Calculations on body-centered cubic gold with revPBE yield a conventional cell volume of 37.34 Å³, a number of atoms in the cell of 2 and a volume per atom of 18.67 Å³. With r²SCAN, we obtain for Ni4Se5 (space group C222_1, orthorhombic) a unit cell volume (Z = 4) of 608.4 Å³. Calculations on SnSi2Ge3 (space group P3m1, trigonal) with r²SCAN yield a volume of the unit cell (6 atoms) of 141.9 Å³. Calculations on Ca2LaSbO6 (space group R-3, rhombohedral) with r²SCAN yield a volume of the unit cell (hexagonal axes) of 434.1 Å³ and a number of atoms in the cell of 30.